Simulation summary

Ge4SSe3 [P4/mmm] | GGA-PBEsol | unit cell volume 166.9 Å³ | number of atoms in the cell 8
CsSrPS₄ [Pnma, #62] | r2SCAN+rVV10 | conventional cell volume (Z = 4) 778.1 Å³